Task: estimate the r2SCAN+rVV10 result for NaAsS$_{2}$ in #14.
Answer: unit-cell volume (Z = 4) 363.4 Å³